Q: What does SevenNet-l3i5 (machine-learned potential) give for the (1 1 1) facet of NNi$_{6}$Pd$_{2}$ [Fm$\bar{3}$m] (16.9 Å film)?
A: The surface energy γ is 1.6 J m⁻².

Task: estimate the DFT (r2SCAN) result for the (310) surface of Ba3Bi4O12 [Im-3m].
Answer: surface energy γ 0.8 J m⁻²

Q: What does DFT (r2SCAN) give for the (11$\bar{2}$2) facet of BGa$_{3}$Ti$_{5}$ [P6$_{3}$/mcm]?
A: The surface energy γ is 2.1 J m⁻².

Q: What does r2SCAN+U give for the (01$\bar{1}$2) facet of delafossite silver ferrite [R$\bar{3}$m] (O termination above AgFe)?
A: The surface energy γ is 0.8 J m⁻².

Task: estimate the DFT (r2SCAN) result for the (11-20) surface of Ti2In [P-3m1].
Answer: surface energy γ 1.6 J m⁻²

Q: What does DFT (r2SCAN) give for the (0 2 3) facet of C$_{2}$SiTi$_{4}$ [Cmcm]?
A: The surface energy γ is 2.3 J m⁻².

Task: estimate the r2SCAN+U result for the (1 2 1) facet of lithium manganese arsenate (LiMnAsO$_{4}$) [Pnma].
Answer: surface energy γ 0.8 J m⁻²

Task: estimate the r2SCAN+rVV10 result for the (0 1 0) facet of indium(I) chloride (InCl) [Cmcm].
Answer: surface energy γ 0.2 J m⁻²

Q: What does r2SCAN+rVV10 give for the (2 0 $\bar{1}$) facet of NiSe$_{4}$V$_{2}$ [C2/m]?
A: The surface energy γ is 0.6 J m⁻².

Q: What does r2SCAN+rVV10 give for the (100) surface of HgCd2S3 [Cmc21] (ending in CdS over HgS)?
A: The surface energy γ is 0.5 J m⁻².

Task: estimate the DFT (r2SCAN) result for the (1 1 0) facet of NTiW [I4$_{1}$md] (4.5 Å film).
Answer: surface energy γ 3.1 J m⁻²

Task: estimate the r2SCAN+rVV10 result for the (2 1 0) facet of AcO$_{4}$V [Pnma].
Answer: surface energy γ 0.7 J m⁻²

Task: estimate the DFT (r2SCAN) result for the (0 0 1) facet of BeMoSi$_{2}$Tc$_{4}$ [I4/mcm].
Answer: surface energy γ 2.4 J m⁻²

Task: estimate the DFT (r2SCAN) result for the (211) surface of cubic perovskite SrNbO3 [Pm-3m].
Answer: surface energy γ 1.5 J m⁻²

Q: What does DFT (r2SCAN) give for the (3 1 $\bar{1}$) facet of Ga$_{16}$PdSe$_{16}$Sr$_{7}$Te$_{16}$ [C2]?
A: The surface energy γ is 0.3 J m⁻².

Q: What does DFT (r2SCAN) give for the (011) surface of Pb4Sn2Ta2O13 [Imm2]?
A: The surface energy γ is 1.1 J m⁻².

Q: What does r2SCAN+rVV10 give for the (0 0 1) facet of Ruddlesden–Popper O$_{7}$Sr$_{3}$Ti$_{2}$?
A: The surface energy γ is 0.9 J m⁻².

Q: What does DFT (r2SCAN) give for the (011) surface of Pb3CdRu4O14 [Pmna]?
A: The surface energy γ is 1.0 J m⁻².

Task: estimate the DFT (r2SCAN) result for the (11$\bar{2}$3) facet of Co$_{3}$NiSi$_{4}$ [R3] (no spin).
Answer: surface energy γ 1.8 J m⁻²

Q: What does DFT (r2SCAN) give for the (100) surface of Ba3ZnAl4 [Pmmn] (ending in Al over Ba3ZnAl2)?
A: The surface energy γ is 0.6 J m⁻².

Q: What does DFT (r2SCAN) give for the (1 1 0) facet of α-thorium tetrachloride (9.1 Å film)?
A: The surface energy γ is 0.2 J m⁻².

Q: What does DFT (LDA) give for the (11-20) surface of Sc2In3N5 [R3m] (5.2 Å film) (remark: doubtful: it includes the strain energy of another functional's geometry)?
A: The surface energy γ is 1.7 J m⁻².

Q: What does PET-OMat-S (machine-learned potential) give for the (101) surface of Ca2Rh [I4/mcm] (11.5 Å film)?
A: The surface energy γ is 0.6 J m⁻².

Q: What does DFT (r2SCAN) give for the (11-20) surface of Ti3MoIr2 [P-3m1]?
A: The surface energy γ is 2.8 J m⁻².

Task: estimate the DFT (r2SCAN) result for the (1 1 0) facet of Ru$_{2}$ScTi [Fm$\bar{3}$m] (Ru2ScTi termination above Ru2ScTi).
Answer: surface energy γ 2.4 J m⁻²

Task: estimate the DFT (r2SCAN) result for the (1 1 0) facet of C$_{3}$Hf$_{8}$N$_{2}$ [C2/m].
Answer: surface energy γ 2.4 J m⁻²

Q: What does DFT (r2SCAN) give for the (11$\bar{2}$1) facet of La$_{6}$Rh$_{5}$ [P$\bar{3}$1m]?
A: The surface energy γ is 0.9 J m⁻².

Q: What does DFT (r2SCAN) give for the (1 0 2) facet of Ag$_{3}$LiMg [P4/mmm]?
A: The surface energy γ is 0.9 J m⁻².

Task: estimate the DFT (r2SCAN) result for the (1 1 2) facet of As$_{2}$HgMg$_{2}$ [I4$_{1}$/acd].
Answer: surface energy γ 0.4 J m⁻²

Q: What does hybrid DFT (HSE06) give for the (110) surface of Ir4CuAl5 [P4/mmm] (8.4 Å film) (remark: doubtful: it includes the strain energy of another functional's geometry)?
A: The surface energy γ is 2.0 J m⁻².

Q: What does r2SCAN+rVV10 give for the (10$\bar{1}$1) facet of CaAl2Si2-type As$_{2}$BaMg$_{2}$ (Mg termination above As)?
A: The surface energy γ is 0.6 J m⁻².

Q: What does DFT (r2SCAN) give for the (0 0 1) facet of Al$_{2}$CS [Pna2$_{1}$] (remark: may be polar)?
A: The surface energy γ is 1.6 J m⁻².